LDA run on Cu1 In2 Na1 Se2 Te2 in C2, monoclinic finished: unit-cell volume = 466.1 Å³, number of formula units Z = 2
r²SCAN run on Rh1 Ru1 Y2 in P4/mmm, tetragonal finished: unit cell volume (Z = 1) = 78.72 Å³, volume per atom = 19.68 Å³
r²SCAN run on Ba2 Ni2 P1 Sn1 in Cmc2₁, orthorhombic finished: unit cell volume (24 atoms) = 621.6 Å³
r2SCAN+D4 run on Mg1 S2 Zn1 in P4/mmm, tetragonal finished: volume of the unit cell = 66.69 Å³, number of formula units Z = 1
r²SCAN run on Mg1 O6 Sr2 Te1 in C2/m, monoclinic finished: cell volume V = 248.9 Å³, number of atoms in the cell = 20, volume per atom = 12.44 Å³
PET-MAD-S 1.6 (machine-learned potential) run on BeAg2SiTeSe3 in P1 finished: cell volume = 189.7 Å³, number of formula units Z = 1, volume per atom = 23.71 Å³
r2SCAN+U run on Au3 Co2 Fe1 O6 in C2/m, monoclinic finished: volume of the conventional unit cell = 275.0 Å³, number of atoms in the cell = 24, volume per atom = 11.46 Å³
HSE06 run on Mg1 Pd2 V1 in P4/mmm, tetragonal finished: volume of the unit cell = 58.56 Å³, number of atoms in the cell = 4
r2SCAN+rVV10 run on AgCuAl2O4 in P-6m2 finished: cell volume = 82.96 Å³, number of atoms in the cell = 8, volume per atom = 10.37 Å³
PET-OMat-S (machine-learned potential) run on Co6 Rh1 in C2/m, monoclinic finished: unit-cell volume (14 atoms) = 160.1 Å³
AM05 run on Ag2 Li1 Si1 in Fm3̄m, cubic finished: cell volume = 234.4 Å³, number of formula units Z = 4
PBE run on As1 Mn1 Ni1 in Pnma, orthorhombic finished: conventional cell volume (Z = 4) = 161.2 Å³
PBEsol run on Al2 Pt1 Rh1 in Pmmm, orthorhombic finished: cell volume = 54.89 Å³, number of atoms in the cell = 4
PBEsol run on Al3 As4 In3 Sb2 in Cm, monoclinic finished: volume of the conventional unit cell (24 atoms) = 656.5 Å³
r2SCAN+D3(BJ)-ATM run on C₁₈H₈N₄Te₂ in C2/m, monoclinic finished: unit cell volume = 704.6 Å³, number of atoms in the cell = 64
r²SCAN run on KTlI2 in R-3m finished: unit cell volume (hexagonal axes, Z = 3) = 532.8 Å³
MACE-MPA-0 (machine-learned potential) run on Ca1 Mn1 Rh1 Si2 in I4̄m2, tetragonal finished: unit cell volume = 168.1 Å³, number of formula units Z = 2, volume per atom = 16.81 Å³
r²SCAN run on ecandrewsite (ZnTiO₃) finished: unit-cell volume (hexagonal axes, Z = 6) = 309.0 Å³
r2SCAN+U run on F4 K1 Mo1 in P2₁/c, monoclinic finished: cell volume (12 atoms) = 195.2 Å³
MACE-MPA-0 (machine-learned potential) run on Ba2 Lu1 O6 Sb1 in Fm3̄m, cubic finished: unit cell volume = 597.2 Å³, number of atoms in the cell = 40
r2SCAN+rVV10 run on Au1 Cs6 Sb1 Te1 in P6̄, hexagonal finished: unit-cell volume = 452.9 Å³, number of atoms in the cell = 9
MS1 run on P1 W1 in Fm3̄m, cubic finished: volume of the conventional unit cell (Z = 4) = 119.7 Å³, volume per atom = 14.97 Å³
rev-vdW-DF2 run on O3 Te1 in Ama2, orthorhombic finished: volume of the unit cell = 246.7 Å³, number of formula units Z = 4
MACE-MPA-0 (machine-learned potential) run on BaSn in Cmcm finished: volume of the unit cell (8 atoms) = 317.2 Å³